Within WC, Pb₂SnO₄ (lead orthostannate) (I4/mmm) (external pressure of 3 GPa) is found to have an electron effective mass of 0.40 m0.

the Ba-Sr-Pt compound BaSr₃Pt (Pmn2₁) was studied in r2SCAN+rVV10, where its mean net atomic charge of Ba from Bader analysis equals 0.71 e, its mean net atomic charge of Sr from Bader analysis equals 0.64 e and its mean net atomic charge of Pt from Bader analysis equals -2.61 e.

the lanthanum ruthenium palladium nitride La₂RuPdN (P4/mmm) was studied in r2SCAN, where its optical absorption per unit volume of a small spherical particle in water between 400 and 700 nm equals 22 μm²/μm³ and its optical absorption per unit volume of a small spherical particle in water between 700 and 1350 nm equals 5.5 μm²/μm³.

Within r2SCAN+rVV10, ordered La₄Sb₂.₅As₀.₅ (I4̄) is found to have a Vzz at the As nucleus of 7.06 ×10²¹ V/m², a (Vxx − Vyy)/Vzz at the As site of 0.00, an As quadrupolar coupling constant CQ (absolute value) of 53.1 MHz and a maximum arsenic nuclear quadrupole resonance (NQR) frequency of 26.6 MHz.